Simulation summary

Sr8SbAs5 [I-4] / r²SCAN+rVV10 / distance to the convex hull: 50 meV per atom / E_coh: 3.70 eV per atom / total DOS at the Fermi energy: 0.83 per eV per atom / band value of the electronic specific heat coefficient: 27.4 mJ/(mol K²) / mass density: 4.63 g/cm3 / formation energy E_f calculated with spin–orbit coupling (SOC): -1.302 eV per atom